With r²SCAN, we obtain for diffusion of interstitial titanium in ZnO (q=+4) (remark: In r2SCAN a form with the displaced host atom further from the guest, or the host further rearranged, lies up to 0.5 eV below the lowest compact form) a migration barrier in the (0 0 1) plane of 1.32 eV and an upper limit of the migration energy for three-dimensional diffusion of 1.45 eV. With HSE06, we obtain for ordered BaSr1.5Ca0.5MgSi2O8 in Pm a theoretical electronic band gap of 6.66 eV. With r2SCAN+rVV10, we obtain for C12H16N2 in P21/c a 2p-projected electron count per C site in the occupied bands of 2.9, a barycentre of the filled part of the C 2p band referenced to the valence band edge Ev of -3.49 eV, a 1s-projected electron count per H site in the occupied bands of 0.8, a barycentre of the filled part of the H 1s band referenced to the valence band edge Ev of -4.61 eV, a 2p-projected electron count per N site in the occupied bands of 3.5 and a barycentre of the filled part of the N 2p band referenced to the valence band edge Ev of -2.20 eV. With r²SCAN, we obtain for MgPb4S5 in R-3m an average volume per atom of 24.8 Å³/atom.